Computed values

## C5H5Br5 (P21/c)
HSE results
calculated minimum direct band gap: 4.90 eV
calculated E_g^SOC: 4.81 eV

## GaLuCl6 (C2), on the lattice of InGaCl6
HSE06+D3 results
calculated energy gap: 5.14 eV

## Al3CuTi (P3m1)
r²SCAN results
ρ × λ parallel to the c axis: 6.909 10⁻¹⁶ Ω m²

## β-Pd3Mg (110) surface (Pm-3m), outermost layer a half-occupied layer of Pd, subsurface MgPd
r²SCAN results
direction-averaged surface stress (tensile positive): 1.6 N/m